{"formula": "tetragonal ZrCuGe2", "sg": "No. 129", "xc": "r2SCAN meta-GGA", "α_V/3 at room temperature [ppm/K]": 11.1, "average linear thermal expansion coefficient between 300 and 1000 K [ppm/K]": 11.6, "coefficient of thermal expansion at room temperature in the full quasiharmonic approximation [ppm/K]": 11.8, "average Gruneisen parameter at room temperature": 1.72, "thermal pressure coefficient at room temperature [MPa/K]": 4.1, "ΔV_ZP/V_static [% of volume]": 0.42}
{"formula": "weberite-type Y3TaO7", "sg": "No. 20", "xc": "r2SCAN meta-GGA", "α_V/3 at room temperature [ppm/K]": 4.2, "average linear thermal expansion coefficient between 300 and 1000 K [ppm/K]": 5.3, "coefficient of thermal expansion at room temperature in the full quasiharmonic approximation [ppm/K]": 4.3, "average Gruneisen parameter at room temperature": 0.72, "thermal pressure coefficient at room temperature [MPa/K]": 1.8, "ΔV_ZP/V_static [% of volume]": 0.54}
{"formula": "beta-HfMo2O8", "sg": "C2/c", "xc": "r2SCAN meta-GGA", "α_V/3 at room temperature [ppm/K]": 6.2, "average linear thermal expansion coefficient between 300 and 1000 K [ppm/K]": 7.3, "coefficient of thermal expansion at room temperature in the full quasiharmonic approximation [ppm/K]": 6.4, "average Gruneisen parameter at room temperature": 0.77, "thermal pressure coefficient at room temperature [MPa/K]": 1.8, "ΔV_ZP/V_static [% of volume]": 0.59, "expt.": "HfMo2O8 (trigonal, P-31c): linear thermal expansion coefficient 90.1 10⁻⁶/K (along c, 298 to 473 K)"}